BaHgPb [P$\bar{3}$m1, no. 164] by r²SCAN → cell volume V (Z = 2) 210.4 Å³
Nb$_2$Rh$_2$AsP [P2$_1$/m, no. 11] by PET-MAD-S 1.6 (machine-learned potential) → cell volume (12 atoms) 178.3 Å³
lead titanate [P2$_1$/m, no. 11] by DFT-LDA → unit cell volume (10 atoms) 142.7 Å³, volume per atom 14.27 Å³
K$_2$Sn$_2$S$_5$ [C2/c, no. 15] by HSEsol → cell volume V (36 atoms) 937.8 Å³, volume per atom 26.05 Å³
CdZnS$_2$ [P3m1, no. 156] by BLYP → cell volume 95.92 Å³, number of atoms in the cell 4
calcium magnesium silicide [F$\bar{4}$3m, no. 216] by DFT-LDA → cell volume 293.5 Å³, number of atoms in the cell 12
antipolar orthorhombic zirconia by GGA-PBEsol → unit cell volume 279.9 Å³, number of atoms in the cell 24, volume per atom 11.66 Å³
SrRh6As4 [P-6m2] by DFT-LDA → cell volume V (11 atoms) 167.2 Å³
lanthanum tantalate [Cmc2$_1$, no. 36] by GGA-PBE → unit cell volume 337.2 Å³, number of atoms in the cell 24
KAgSiF$_6$ [P312, no. 149] by GGA-PBEsol → unit-cell volume 144.8 Å³, number of atoms in the cell 9
Ti$_4$FeS$_4$ [I4/m, no. 87] by HSE → volume of the unit cell (18 atoms) 278.1 Å³, volume per atom 15.45 Å³
ReGa$_4$ [Im$\bar{3}$m, no. 229] by r²SCAN → volume of the conventional unit cell 190.4 Å³, number of atoms in the cell 10
SnGeHfSiO$_8$ [Imm2, no. 44] by r²SCAN → volume of the conventional unit cell 249.7 Å³, number of atoms in the cell 24
MnFePtCo [P4mm, no. 99] by MACE-MPA-0 (machine-learned potential) (remark: doubtful: it relaxed to a cell whose proportions differ from the given one's by over 8%) → cell volume 52.98 Å³, number of formula units Z 1
UGeP [P4/nmm, no. 129] by r²SCAN → unit cell volume (Z = 2) 121.6 Å³
La$_2$MgSnO$_6$ [P4/mmm, no. 123] by GGA-PBEsol → unit cell volume 126.4 Å³, number of atoms in the cell 10
Mg$_2$STe [P3m1, no. 156] by GGA-PBEsol → unit cell volume (4 atoms) 109.9 Å³
Cs2HgCl [Cmcm] by HSE → unit cell volume (16 atoms) 788.7 Å³, volume per atom 49.29 Å³
V$_6$SnSb [Pm$\bar{3}$, no. 200] by r²SCAN → volume of the unit cell 119.1 Å³, number of atoms in the cell 8, volume per atom 14.89 Å³
ThSi2-type uranium disilicide by r²SCAN → unit cell volume 222.4 Å³, number of atoms in the cell 12
Ni$_2$Al$_2$O$_5$ [Pmma, no. 51] by r2SCAN+U+rVV10 → unit cell volume 663.8 Å³, number of atoms in the cell 72
LaZnAsO [R-3m] by r²SCAN → cell volume V (hexagonal axes) 467.8 Å³, number of atoms in the cell 24, volume per atom 19.49 Å³
CaPtAs$_2$O$_8$ [C2/m, no. 12] by HSE → unit-cell volume (Z = 2) 315.7 Å³
indium phosphide by GGA-PBEsol → volume of the conventional unit cell (Z = 4) 203.2 Å³